With r2SCAN+rVV10 shifted to the HSE06 gap, we obtain for Cl$_6$CsDySr (P312) a refractive index in the long-wavelength limit of 1.60, an electronic dielectric constant of 2.55, a n at 589 nm of 1.62, a double refraction at long wavelengths of 0.009, a birefringence (λ = 589 nm) of 0.009 and an Abbe's number of 45.
With r2SCAN+rVV10 with HSE06 band edges, we obtain for a Sb vacancy in BiSb$_3$Te$_6$ (P2$_1$/m) (site 2e at 0.58 0.25 0.64, in the growth that favours it most) (remark: further charges may be stable) a charge-state +1 formation energy (E$_F$ at the VB maximum) of 0.84 eV, a charge-state -1 formation energy (E$_F$ at the VB maximum) of 0.95 eV and a charge-state -3 formation energy (E$_F$ at the VB maximum) of 1.02 eV.
With r²SCAN, we obtain for GaPd$_6$Sb$_2$ (P$\bar{6}$2m) an incompressibility of 145 GPa.
Calculations on a film of body-centered cubic Ta(100) on hexagonal Hf$_2$S(10$\bar{1}$2) with r2SCAN+rVV10 yield an interfacial work of separation of 4.22 J m⁻², a smallest cross-interface atomic separation of 2.71 Å and a CPD of -0.0793 eV.
With r²SCAN, we obtain for CaY$_2$Zn (P4/mmm) a (ρλ)_max (worst transport axis) of 67.2 ×10⁻¹⁶ Ω m².
Calculations on Mg$_2$O$_{10}$P$_2$U (C2/m) with r2SCAN shifted to the HSE06 gap yield a direct absorption onset at α = 1 μm⁻¹ of 4.17 eV, a computed absorption edge offset above E$_g$ of 0.32 eV, a direct absorption onset at α = 10 μm⁻¹ of 4.63 eV, an absorption coefficient at 589 nm from direct transitions of 0.00 per μm and an ideal solar cell efficiency η (thickness L = 0.5 μm, direct absorption) of 0.0 %.
Calculations on Y2Te3 (R-3) with r2SCAN+rVV10 yield an elastic constant C$_{11}$ of 62.3 GPa, an elastic constant C$_{12}$ of 19.3 GPa, an elastic constant C$_{13}$ of 22.9 GPa, an elastic constant C$_{33}$ of 61.9 GPa, an elastic constant C$_{44}$ of 23.7 GPa and an elastic constant C$_{14}$ of -1.2 GPa.
Calculations on Mo$_3$V (Fm$\bar{3}$m) with r²SCAN yield an elastic constant C$_{11}$ of 464 GPa, an elastic constant C$_{12}$ of 155 GPa and an elastic constant C$_{44}$ of 86.2 GPa.
Calculations on CaFeLaO$_6$Ta (Pc) with r2SCAN+U yield a maximum phonon frequency of 765 1/cm, an average phonon frequency of 313 1/cm, a Debye temperature θ$_D$ from the average phonon frequency of 600 K, a max. phononic bandgap width of 62 1/cm, a vibrational zero-point energy of 58.1 meV atom⁻¹ and a c$_v$ at 298 K of 0.394 kJ/(kg K).
Calculations on Br on Se's site in RbBSe3 (P21/c) (site 4e at 0.04 0.69 0.86) with r2SCAN+rVV10 with HSE06 band edges yield a zero-phonon transition energy for electron capture by the q = 0 defect of 1.14 eV, a lattice relaxation energy for electron capture by the 0 charge state of 0.69 eV, an average vibrational quantum for electron capture by a centre of charge 0 of 27 meV, a lower limit of the Huang-Rhys parameter for electron capture at q = 0 of 25.1 and a classical electron capture barrier ΔE$_b$ (initial charge 0) of 0.07 eV.
Calculations on La$_2$P$_4$Pd$_3$ (P$\bar{4}$m2) with r²SCAN yield a DOS(E$_F$) of 0.34 per eV per atom.
With r2SCAN+rVV10, we obtain for Cs3AsSe4 (Pnma) an energy separation between the two highest valence bands of 0.00 eV.